DFT results

DFT-r2SCAN run on CoPd4Pt5 in P4/mmm finished: E_above_hull = 10 meV atom⁻¹, cohesion energy = 5.02 eV atom⁻¹, total density of states (TDOS) at EF = 1.32 per eV per atom, γ_bare = 31.1 mJ/(mol K²), crystallographic density Dx = 16.45 g/cm^3, SOC-corrected formation energy = -0.070 eV atom⁻¹
DFT-r2SCAN run on Al4Au3AgSr2 in P-4m2 finished: E_above_hull = 2 meV atom⁻¹, cohesion energy = 3.71 eV atom⁻¹, total density of states (TDOS) at EF = 0.45 per eV per atom, γ_bare = 10.5 mJ/(mol K²), crystallographic density Dx = 7.65 g/cm^3, SOC-corrected formation energy = -0.626 eV atom⁻¹
DFT-r2SCAN run on CoZrScSi2 in C2/m finished: E_above_hull = 0.0 meV atom⁻¹, cohesion energy = 5.62 eV atom⁻¹, total density of states (TDOS) at EF = 0.43 per eV per atom, γ_bare = 5.10 mJ/(mol K²), crystallographic density Dx = 5.25 g/cm^3
r2SCAN+rVV10 run on SnScBa2Te5 in Cmc21 finished: E_above_hull = 54 meV atom⁻¹, cohesion energy = 4.11 eV atom⁻¹, total density of states (TDOS) at EF = 0.29 per eV per atom, γ_bare = 6.03 mJ/(mol K²), crystallographic density Dx = 5.63 g/cm^3, SOC-corrected formation energy = -1.366 eV atom⁻¹
PBEsol+DMFT run on InRh3Mg2 in Cmmm finished: Sommerfeld parameter γ = 6.048 mJ/(mol K²)
DFT-r2SCAN run on ordered PdIn0.5Ga0.5 in P63/mmc finished: E_above_hull = 10 meV atom⁻¹, cohesion energy = 3.96 eV atom⁻¹, total density of states (TDOS) at EF = 0.25 per eV per atom, γ_bare = 1.20 mJ/(mol K²), crystallographic density Dx = 9.62 g/cm^3
PET-MAD, harmonic, at constant volume, on a structure that the potential relaxed and DFT didn't run on CuAgCaCl4 in Pnma finished: harmonic heat capacity at 298 K by a learned potential = 166.6 J/(mol K)
r2SCAN+rVV10 run on ordered GaSb0.75As0.25 in P-43m finished: vibrational entropy at 50 K = 10.2 J/(mol K), vibrational entropy at 100 K = 27.4 J/(mol K), vibrational entropy at 200 K = 54.8 J/(mol K), vibrational entropy at 298 K = 73.0 J/(mol K), vibrational entropy at 600 K = 106.8 J/(mol K), vibrational entropy at 1000 K = 132.2 J/(mol K)
DFT-r2SCAN run on WTl3O7 in Cmcm finished: E_above_hull = 39 meV atom⁻¹, cohesion energy = 4.43 eV atom⁻¹, total density of states (TDOS) at EF = 0.09 per eV per atom, γ_bare = 2.2 mJ/(mol K²), crystallographic density Dx = 9.89 g/cm^3, SOC-corrected formation energy = -1.293 eV atom⁻¹
r2SCAN+rVV10 run on Sr5Br8Cl2 in P4/n finished: vibrational entropy at 50 K = 108 J/(mol K), vibrational entropy at 100 K = 282 J/(mol K), vibrational entropy at 200 K = 512 J/(mol K), vibrational entropy at 298 K = 656 J/(mol K), vibrational entropy at 600 K = 914 J/(mol K), vibrational entropy at 1000 K = 1104 J/(mol K)
DFT-r2SCAN run on Nb4RhC2 in Cmcm finished: E_above_hull = 43 meV atom⁻¹, cohesion energy = 7.19 eV atom⁻¹, total density of states (TDOS) at EF = 0.50 per eV per atom, γ_bare = 8.19 mJ/(mol K²), crystallographic density Dx = 8.47 g/cm^3
DFT-r2SCAN run on EuAu5Ga in I-4m2 finished: E_above_hull = 5 meV atom⁻¹, cohesion energy = 3.63 eV atom⁻¹, total density of states (TDOS) at EF = 0.41 per eV per atom, γ_bare = 6.79 mJ/(mol K²), crystallographic density Dx = 14.68 g/cm^3, SOC-corrected formation energy = -0.471 eV atom⁻¹
DFT-r2SCAN run on CuSi64 in R-3m finished: E_above_hull = 30 meV atom⁻¹, cohesion energy = 4.63 eV atom⁻¹, total density of states (TDOS) at EF = 0.10 per eV per atom, γ_bare = 15.6 mJ/(mol K²), crystallographic density Dx = 2.38 g/cm^3
DFT-r2SCAN run on ReNa5O6 in C2/m finished: Cv(50 K) = 34 J/(mol K), Cv(100 K) = 100 J/(mol K), Cv(200 K) = 193 J/(mol K), Cv(298 K) = 238 J/(mol K), Cv(600 K) = 281 J/(mol K), Cv(1000 K) = 293 J/(mol K)
DFT-r2SCAN run on Ga2PdSrSi in Imm2 finished: E_above_hull = 18 meV atom⁻¹, cohesion energy = 3.85 eV atom⁻¹, total density of states (TDOS) at EF = 0.29 per eV per atom, γ_bare = 3.40 mJ/(mol K²), crystallographic density Dx = 6.20 g/cm^3
r2SCAN+rVV10 run on SnGa2Te in I-42d finished: Cv(50 K) = 41.2 J/(mol K), Cv(100 K) = 72.0 J/(mol K), Cv(200 K) = 90.8 J/(mol K), Cv(298 K) = 95.6 J/(mol K), Cv(600 K) = 98.8 J/(mol K), Cv(1000 K) = 99.2 J/(mol K)